Computed values

calcium titanium chromium oxide Ca2TiCrO6 (I4/mmm, no. 139); PBE+U; unit cell volume (Z = 2): 227.4 Å³
Sc2NiGa (P4/mmm); MACE-MPA-0 (machine-learned potential); unit cell volume (4 atoms): 69.59 Å³
VRhPtZn intermetallic (I-4m2, no. 119); SevenNet-0 (machine-learned potential); unit cell volume (Z = 2): 113.6 Å³
β-Sn; revPBE+D3(BJ); cell volume V (4 atoms): 106.9 Å³; volume per atom: 26.73 Å³
Fe2Zn intermetallic (Immm, no. 71); DFT (r2SCAN); conventional cell volume: 74.10 Å³; number of formula units Z: 2
RuCoAl2 intermetallic (I4_1/amd, no. 141); DFT-PBEsol; unit cell volume: 393.7 Å³; number of formula units Z: 8
tantalum selenide Ta7Se12 (C2/m, no. 12); r2SCAN+rVV10; unit-cell volume: 801.0 Å³; number of formula units Z: 2
SrMn2O4 (P21/m); DFT (r2SCAN); cell volume: 185.1 Å³; number of formula units Z: 2